Simulation summary

Sr<sub>7</sub>Pt<sub>3</sub> [Pnma, orthorhombic] | r2SCAN | cell volume V (Z = 4) 1395 Å³
Ba<sub>2</sub>FeH<sub>6</sub> [Fm-3m, cubic] | PET-OMat-S (machine-learned potential) | volume of the conventional unit cell (36 atoms) 495.8 Å³ | volume per atom 13.77 Å³
In<sub>2</sub>AlBN<sub>4</sub> [Amm2, orthorhombic] | r2SCAN | volume of the unit cell (Z = 2) 184.0 Å³
Pt<sub>2</sub>NiSi [Pnma, orthorhombic] | r2SCAN | cell volume (16 atoms) 214.4 Å³ | volume per atom 13.40 Å³
AuCuTe [Cmcm, orthorhombic] | PBEsol | unit cell volume 257.2 Å³ | number of formula units Z 4
V<sub>3</sub>Mn<sub>3</sub>Sn<sub>2</sub> [Amm2, orthorhombic] | PBEsol | cell volume V 226.6 Å³ | number of atoms in the cell 16
Zn<sub>12</sub>ZrGe<sub>5</sub>O<sub>24</sub> [P1, triclinic] | r2SCANh | unit cell volume 562.8 Å³ | number of formula units Z 1
Sc<sub>4</sub>Al<sub>3</sub>GaO<sub>12</sub> [P-1, triclinic] | r2SCAN+rVV10 | conventional cell volume 188.0 Å³ | number of formula units Z 1
Th<sub>9</sub>PuO<sub>20</sub> [P-1, triclinic] | r2SCAN+U | conventional cell volume 435.3 Å³ | number of formula units Z 1
La3AuO [Pm-3m] | r2SCAN+rVV10 | unit-cell volume 123.0 Å³ | number of formula units Z 1
Sn<sub>2</sub>PbZrO<sub>6</sub> [Fm-3m, cubic] | MACE-MPA-0 (machine-learned potential) | unit-cell volume (Z = 4) 599.9 Å³ | volume per atom 15.00 Å³
TaReIr [P63/mmc] | r2SCAN | volume of the conventional unit cell (Z = 6) 279.5 Å³
Hg3Zn4Te7 [I-4m2] | LDA | unit cell volume (28 atoms) 827.2 Å³
Nb<sub>5</sub>O<sub>12</sub> [C2, monoclinic] | PBE | cell volume V 576.3 Å³ | number of formula units Z 2
Hf<sub>7</sub>B<sub>6</sub>CN<sub>2</sub> [Cmmm, orthorhombic] | r2SCAN | unit-cell volume 365.1 Å³ | number of formula units Z 2
Zr<sub>5</sub>Ge<sub>3</sub>Te [C2/c, monoclinic] | r2SCAN | unit cell volume 1464 Å³ | number of formula units Z 8 | volume per atom 20.34 Å³
Ba<sub>2</sub>PtH<sub>4</sub> [P-6m2, hexagonal] | r2SCAN+rVV10 | volume of the conventional unit cell 136.5 Å³ | number of formula units Z 1 | volume per atom 19.50 Å³
ThNi2 [P6/mmm] | PBEsol | unit cell volume 52.83 Å³ | number of formula units Z 1
Zr<sub>2</sub>SSe<sub>2</sub>Te [P3m1, trigonal] | BEEF-vdW | volume of the unit cell 169.4 Å³ | number of formula units Z 1 | volume per atom 28.24 Å³
Co3MnO6 [R3] | r2SCAN+U | unit cell volume (hexagonal axes) 282.3 Å³ | number of formula units Z 3 | volume per atom 9.410 Å³
Pb4GeSn3 [P2] | PBEsol | volume of the conventional unit cell (8 atoms) 290.3 Å³
hexagonal close-packed zinc | PBE+D3(BJ) | volume of the unit cell (2 atoms) 28.95 Å³
Pb<sub>3</sub>SSe<sub>2</sub> [Immm, orthorhombic] | PBEsol | unit-cell volume (Z = 2) 329.3 Å³
Zr<sub>4</sub>C<sub>2</sub>PSe [P-6m2, hexagonal] | HSE06 | unit-cell volume 127.2 Å³ | number of formula units Z 1 | volume per atom 15.90 Å³
Ga<sub>3</sub>Al<sub>2</sub>PAs<sub>4</sub> [Cm, monoclinic] | r2SCAN+D3(BJ)-ATM | volume of the conventional unit cell (20 atoms) 441.0 Å³ | volume per atom 22.05 Å³
W<sub>3</sub>VSi<sub>2</sub>C<sub>6</sub> [P3m1, trigonal] | r2SCAN+SOC | volume of the unit cell (12 atoms) 141.0 Å³
BaMgO<sub>2</sub> [P3<sub>1</sub>21, trigonal] | SevenNet-0 (machine-learned potential) | unit-cell volume 212.1 Å³ | number of atoms in the cell 12
Zr<sub>5</sub>Mo [P4/mmm, tetragonal] | r2SCAN+SOC | cell volume V (6 atoms) 130.8 Å³ | volume per atom 21.81 Å³
Na<sub>18</sub>LiMg<sub>17</sub>RhBi<sub>17</sub> [Pm, monoclinic] | r2SCAN+rVV10 | volume of the unit cell 1506 Å³ | number of formula units Z 1
W<sub>2</sub>SiGe<sub>3</sub> [C2, monoclinic] | r2SCAN | conventional cell volume 176.0 Å³ | number of atoms in the cell 12
Ta<sub>3</sub>Nb<sub>4</sub> [I4/mmm, tetragonal] | r2SCAN | unit cell volume 252.6 Å³ | number of formula units Z 2 | volume per atom 18.04 Å³
K<sub>2</sub>Be<sub>2</sub>AsSb [P-6m2, hexagonal] | SCAN | conventional cell volume (6 atoms) 149.7 Å³